DFT results

We ran r2SCAN+rVV10 on Rb3Fe2Se4 [Pnma] and found that its avg. Bader vol. (Rb) is 28.2 Å3, its avg. Bader vol. (Fe) is 13.4 Å3 and its avg. Bader vol. (Se) is 39.2 Å3.
When LiSrPuCl6 [P-31c] is calculated with r2SCAN+rVV10, the n-type DOS effective mass is 20 m_e, the conduction-band effective DOS at 300 K is 2.2e+21 per cm³, the energy distance to the next-lowest conduction band with the same spin orientation is 0.00 eV, the separation between Ec↑ and Ec↓ is 1.63 eV, the valence band DOS mass is 26 m_e and the valence band effective density of states Nv at 300 K is 3.3e+21 per cm³.
When orthorhombic Li2PaSe3 [Immm] is calculated with r2SCAN+rVV10, the 6d-projected electron count per Pa site in the occupied bands is 2.4, the 5f-projected electron count per Pa site in the occupied bands is 1.8, the VBM-referenced center of mass of the occupied Pa 5f partial DOS is -1.08 eV, the 4p-projected electron count per Se site in the occupied bands is 4.7 and the VBM-referenced center of mass of the occupied Se 4p partial DOS is -3.15 eV.
When monoclinic YAg2BiS4 [P2/m] is calculated with r2SCAN shifted to the HSE06 gap with spin–orbit coupling, the refractive index in the long-wavelength limit is 3.26, the ion-clamped dielectric constant is 10.6, the optical constant n at 589 nm is 4.63, the zero-frequency electronic birefringence Δn(0) is 0.245, the birefringence at 589 nm is 0.627 and the photon energy hν at the 1 per micron onset of direct absorption is 1.94 eV.
When ScGaN2 [P-3m1] is calculated with DFT (r2SCAN), the volumetric mass density is 5.666 g cm⁻³, the nearest-neighbor distance averaged over all atoms is 2.179 Å, the unit-cell edge length a is 3.101 Å, the c-axis length is 15.06 Å and the mean bond length between the Sc site and its 6 nearest neighbours is 2.219 Å.
We ran DFT (r2SCAN) on cubic Ti4O3N [Pm-3m] and found that its titanium 3d density of states at the Fermi energy per eV per titanium atom is 1.03, its oxygen 2p density of states at the Fermi energy per eV per oxygen atom is 0.097 and its nitrogen 2p density of states at the Fermi energy per eV per nitrogen atom is 0.10.
When orthorhombic NaTaWN4 [Pna21] is calculated with DFT (r2SCAN), the V/N is 17 Å³ per atom.
When tetragonal CsRbSr2P2 [P4mm] is calculated with LAK, the V/N is 38 Å³ per atom.
When monoclinic Cs2HgPo2 [C2/m] is calculated with MN12-SX, the calculated Eg^dir is 1.537 eV.
When Ga4SnO7 [Pmn21] is calculated with DFT (r2SCAN), the largest thickness-shear coupling k² is 6.5 %, the highest e31,f under substrate clamping is 0.17 C/m² and the maximum energy harvesting figure of merit is 0.4 GPa.
When monoclinic ScHfZr2P4 [P2/m] is calculated with DFT (r2SCAN), the intensity reflection coefficient at 450 nm is 37 %, the intensity reflection coefficient at 550 nm is 35 %, the intensity reflection coefficient at 633 nm is 35 % and the intensity reflection coefficient at 650 nm is 36 %.
We ran DD-RSH-CAM on a vacancy on the Mg sublattice (VMg) in tetragonal Mg2Cd3TeS4 [I-4m2] (remark: further charges may be stable) and found that its ε(+2/0) − Ev is 0.17 eV, its Ec − ε(+2/0) is 2.14 eV, its ε(0/-2) − Ev is 0.61 eV and its Ec − ε(0/-2) is 1.70 eV.
When CsTl2I3 [P-3m1] is calculated with PBEsol0, the C33 is 18.75 GPa, the C44 is 12.02 GPa, the Hill-averaged Poisson ratio is 0.322, the vL (polycrystal) is 2.024 km s⁻¹, the polycrystalline shear wave velocity is 1.038 km s⁻¹ and the Debye temperature from elastic constants is 96.65 K.
We ran r2SCAN+U on triclinic Cu11O2(AsO4)6 [P-1] and found that its V/N is 11 Å³ per atom.
When a neutral Pd antisite on the Ge site (PdGe) in rhombohedral Sr2Pd3Ge [R-3m] (pure-element reservoirs, 24-atom supercell) is calculated with DFT (r2SCAN), the formation enthalpy is 0.0 eV.
We ran r2SCAN+U+rVV10 on monoclinic CsTl2MnI8 [P2/m] and found that its saturation magnetic polarisation Js is 0.12 T and its electron spin polarisation at εF is 24 %.
When tetragonal MgCo4Zn8 [I4/mmm] is calculated with DFT (r2SCAN), the magnitude of the Co quadrupole coupling constant is 27.2 MHz and the Co NQR frequency ν_NQR (highest line) is 5.83 MHz.
When orthorhombic Mg5Au2Bi2 [Cmce] is calculated with DFT (r2SCAN), the real part of the dielectric function at 633 nm is -11 and the imaginary part of the relative permittivity at 633 nm is 29.
When the tetragonal Ba3Lu2O6(001) surface [I4/mmm] (top layer O, then Ba, from the bulk band edges) is calculated with hybrid DFT (HSE06), the valence band maximum below the vacuum level is 5.2 eV.
When a Cr dopant on a Li site (CrLi) in orthorhombic Li2GeO3 (lithium metagermanate) [Cmc21] (optimal growth conditions for forming the defect) is calculated with r2SCAN with HSE06 band edges (remark: further charges may be stable), the defect formation energy E^f for a mid-gap Fermi level is 1.29 eV.
We ran DFT (r2SCAN) on monoclinic KV5S8 [Cm] and found that its energy above the convex hull is 0.0 meV/atom, its cohesive energy of the solid is 4.71 eV per atom and its volumetric mass density is 3.57 g cm⁻³.
We ran hybrid DFT (HSE06) on Si on B's site next to interstitial H in cubic BAs [F-43m] and found that its net spin moment at charge 0 is 0 μ_B.
When Na2YWO4(PO4) [Ibca] is calculated with DFT (r2SCAN), the E_f is -2.8 eV per atom.
We ran DFT (r2SCAN) on monoclinic Mo2Rh2Pt [C2/c] and found that its free-carrier plasma energy without interband screening is 3.72 eV, its smallest principal value of unscreened ħω_p is 3.45 eV, its energy of the lowest-lying plasmon is 10.57 eV, its localised surface plasmon Q factor (−ε1/ε2) for 633 nm light is 0.02, its absorptance averaged over the solar spectrum in the opaque limit is 32 % and its luminous transmittance of a 10 nm thick film is 9 %.